{"formula": "ordered Sr0.8Ca0.2FeO3", "sg": "P4/m", "xc": "HSE06 hybrid DFT", "theoretical band gap in one spin channel [eV]": 1.84}